Task: estimate the LDA result for Sc6HfGeN [F-43m].
Answer: computed electronic band gap 0.00 eV

Task: estimate the r²SCAN result for Au8ZnSn2 [C2/m].
Answer: n(Sn 5p) per atom summed over filled states 2.7 and E_F-referenced center of mass of the occupied Sn 5p partial DOS -3.85 eV

Q: What does r²SCAN give for SmZnPO [R-3m] (at a temperature of 300 K)?
A: The κ_ph is 9.1 W/m·K, the isotope-pure lattice thermal conductivity (LTC) is 9.4 W/m·K, the lattice thermal conductivity at a crystallite size of 100 nm is 4.9 W/m·K, the lattice thermal diffusivity α_L is 4.3 mm²/s, the volumetric heat capacity at constant volume is 2.12 MJ/(m³ K) and the heat-capacity-weighted relative anharmonic linewidth (% of phonon frequency) is 1.8.

Task: estimate the MS-B86bl result for PbBi2S4 [Cmcm] (remark: doubtful: it includes the strain energy of another functional's geometry).
Answer: ΔE_f -0.29 eV atom⁻¹

Q: What does r2SCAN with spin–orbit coupling give for K2NiF4-type SrLaCoO4 [I4mm]?
A: The valence-band spin splitting Δ_v is 9 meV and the magnitude of the conduction-band spin splitting is 0.00 meV.

Task: estimate the r²SCAN result for ordered Hf0.25Ti0.75O2 [P-1].
Answer: electron Fröhlich coupling constant 5.48 and mean longitudinal optical phonon energy 84 meV

Task: estimate the r2SCAN with HSE06 band edges result for Zr on a Ga2AsSb (001) substrate (remark: this method failed a lab check: a barrier's change between two contacts on one III–V crystal; this method failed a lab check: a barrier's change between two nitrides or other such compounds on Si or Ge).
Answer: Schottky barrier to the conduction band 0.02 eV and Schottky barrier to the valence band 0.39 eV

Task: estimate the r2SCAN+U result for FeOsO4 [I41md] (at 300 K).
Answer: single-grain lattice thermal conductivity κ_l (a axis, 100 nm grain) 8.8 W/m·K, grain-interior phonon thermal conductivity parallel to b at 100 nm grain size 8.8 W/m·K and single-grain lattice thermal conductivity κ_l (c axis, 100 nm grain) 9.1 W/m·K

Task: estimate the r²SCAN result for Pr4Si3S12 [R3c].
Answer: Pr c-axis RMS displacement at 298 K 0.113 Å, square root of the mean-square displacement (MSD) of Pr along an axis normal to c at 298 K 0.112 Å, Si c-axis RMS displacement at 298 K 0.092 Å, square root of the mean-square displacement (MSD) of Si along an axis normal to c at 298 K 0.091 Å, S c-axis RMS displacement at 298 K 0.105 Å and square root of the mean-square displacement (MSD) of S along an axis normal to c at 298 K 0.110 Å

Task: estimate the vdW-DF result for a 2D slab of InSnCrF6 [P3] (1L).
Answer: cleaving energy 0.57 J/m²

Q: What does phonons alone in r2SCAN, at 300 K give for MgHf4N5 [I4/m]?
A: The electron MFP at room temperature from r²SCAN is 7.4 nm.

Q: What does GGA-PBEsol give for Rh8Ge [I4/mmm] (remark: without LO-TO splitting)?
A: The highest Γ-point phonon frequency is 231 cm-1.

Q: What does optB88-vdW give for In2Ga2P3As [Pm] (+0.75% isotropic strain within the (001) plane)?
A: The strain energy is 1.124 meV atom⁻¹ and the mean in-plane stress σ_∥ (positive = tensile) is 0.946 GPa.

Q: What does r²SCAN give for Al in dilute solid solution in D03 Fe3Co [Fm-3m] (remark: it replaces Co; with a chemical potential of -0.46 eV for the replaced atom)?
A: The enthalpy of solution from the pure element is -0.69 eV.

Q: What does HSE give for TaW5 (1 1 0) [C2/m] (thickness t = 9.0 Å)?
A: The electronic DOS in a window of about ±0.2 eV centered on the Fermi energy is 0.588 states/eV per atom.

Q: What does r²SCAN give for A15 Ti3Ir [Pm-3n]?
A: The ε_2^inter(3 eV) is 11 and the ε_2^inter(5 eV) is 10.

Task: estimate the r²SCAN result for SrNi4P3 [P4/mmm] (remark: metallic, and in good metals electrons carry most of the heat).
Answer: B/G 2.58, v_l 5.40 km s⁻¹, transverse acoustic velocity 2.73 km s⁻¹, average elastic wave velocity v_m 3.06 km s⁻¹, characteristic Debye temperature Θ 370 K and minimum lattice thermal conductivity κ_min 1.0 W/m·K

Q: What does r2SCAN+rVV10 with HSE06 band edges give for Pd(001) on Ga2O3(010) (β-gallia structure)?
A: The Schottky barrier to the conduction band is 1.63 eV.
When Pd on Ga2O3 (β) is measured, the Schottky barrier for electrons is 1.27 eV (single crystal, (010) face, 300 K, internal photoemission).

Task: estimate the r²SCAN result for Zr2TaFe [P4mm].
Answer: free-carrier plasma energy without interband screening 3.68 eV, smallest principal value of unscreened ħω_p 3.10 eV, lowest bulk plasmon energy 17.97 eV, plasmonic quality factor −ε_1/ε_2 at 633 nm 0.19, solar absorptance of an opaque sample 36 % and luminous transmittance of a 10 nm thick film 19 %

Q: What does r²SCAN give for Rb3Cr(O2)4 [I-42m]?
A: The Weiss constant θ is -0.75 K.

Q: What does LDA give for C2H6Zn [P21/c] (at 1.5 GPa)?
A: The computed direct band gap is 4.308 eV.

Task: estimate the r2SCAN shifted to the HSE06 gap result for Li2USnSe4 [P2/m].
Answer: long-wavelength refractive index 2.85, ε_∞ 8.10, real part of the complex refractive index at 589 nm 3.18, optical anisotropy Δn in the long-wavelength limit 0.333, 589 nm birefringence 0.920 and threshold energy for direct absorption of 1 per micrometer 1.63 eV

Task: estimate the r2SCAN+rVV10 result for anti-Ruddlesden-Popper Sr4Sb2O [I4/mmm].
Answer: net magnetic moment μ 0.00 μ_B/atom

Task: estimate the r²SCAN result for Ca4SnAs4 [P-421c].
Answer: mean atomic volume 27.9 A^3/atom